DFT results

Q: What does DFT (r2SCAN) give for SrAg2GeSe2S2 (C2)?
A: The second-order elastic constant C11 is 68.0 GPa, the second-order elastic constant C12 is 29.2 GPa, the second-order elastic constant C13 is 37.2 GPa, the second-order elastic constant C22 is 52.8 GPa, the second-order elastic constant C23 is 31.9 GPa and the second-order elastic constant C33 is 76.3 GPa.

Task: estimate the DFT (r2SCAN) result for TlPb2AlF8 (P-1).
Answer: r2SCAN band gap before spin-orbit correction 4.60 eV

Q: What does r²SCAN with spin–orbit coupling give for negative charge carriers (e⁻) in CdZnSi2P4 (I-4)?
A: The thermopower at 600 K for a doping level of 1e+18 cm⁻³ is -572 μV/K, the thermopower at 600 K for a doping level of 1e+19 cm⁻³ is -378 μV/K, the thermopower at 600 K for a doping level of 1e+20 cm⁻³ is -204 μV/K and the thermopower at 600 K for a doping level of 1e+21 cm⁻³ is -76 μV/K.

Q: What does DFT (r2SCAN) give for Nb5Si (Cmmm)?
A: The volume is 17.2 Å³/atom.

Task: estimate the optB88-vdW result for Pt2PdNi4 (R3m).
Answer: average DOS within approximately ±0.4 eV of the Fermi level 1.511 states/eV per atom, spin polarization near the Fermi level -52.73 % and maximum local spin moment 0.804 Bohr magnetons

Q: What does r²SCAN+rVV10 shifted to the HSE06 gap give for NiH6I2 (C2/m)?
A: The refractive index at 589 nm for light polarized along a is 1.65, the refractive index n along [010] at λ = 589 nm is 1.93 and the index of refraction along c at a wavelength of 589 nm is 2.19.

Q: What does DFT (r2SCAN) give for Ag4InSb (F-43m)?
A: The optical dielectric constant (real part, 633 nm) is -6.1 and the optical dielectric constant (imaginary part, 633 nm) is 22.

Task: estimate the DFT (r2SCAN) result for the As_Y + Y_As antisite pair in YAsS (Pnma) (charge: 0) (remark: ends as another defect, in which an exchanged atom lies far from the site that it was given).
Answer: defect formation energy E_form of a closely spaced antisite pair 4.91 eV

Task: estimate the DFT (PBEsol) result for the (110) face of Y4ZnAl3 (P4/mmm) (12.4 Å slab).
Answer: γ_surf 1.24 J m-2

Q: What does r²SCAN+rVV10 shifted to the HSE06 gap give for Ba2PbB2S6 (C2/m)?
A: The n_∞ is 2.37, the high-frequency dielectric constant is 5.62, the refractive index n (λ = 589 nm) is 2.53, the zero-frequency electronic birefringence Δn(0) is 0.231, the Δn(589 nm) is 0.320 and the absorption threshold for vertical transitions at α = 1 μm⁻¹ is 3.00 eV.

Task: estimate the r²SCAN+rVV10 result for CsLuMnSe3 (Cmcm).
Answer: max. atomic-sphere spin moment m_s 4.11 Bohr magnetons

Task: estimate the DFT (r2SCAN) result for Ge2N3H (Cmc21).
Answer: ⟨q_Bader⟩(Ge) 2.20 e, ⟨q_Bader⟩(N) -1.61 e and ⟨q_Bader⟩(H) 0.43 e

Q: What does DFT (r2SCAN) give for Sr2Cu6Zn3 (R-3c)?
A: The imaginary part of the interband dielectric function at 3 eV is 7.3 and the imaginary part of the interband dielectric function at 5 eV is 3.8.

Q: What does rev-vdW-DF2 give for Nb5Te2 (I4/mmm) (+1% isotropic strain within the (001) plane)?
A: The volume is 21.1 Å³/atom.

Task: estimate the hybrid DFT (HSE06) result for RbK2Cu3P2 (R-3m) (+0.75% uniaxial strain along [11-20]) (remark: doubtful).
Answer: m_e* 0.41 m_0

Q: What does DFT (r2SCAN) give for pseudobrookite-type Sc2TiO5?
A: The high-frequency dielectric constant is 4.44, the ionic part of the relative permittivity is 16.9, the RI is 2.11, the Δn is 0.065, the R (below E_g) is 0.127 and the electronic polarizability is 12.7 Å³ per formula unit.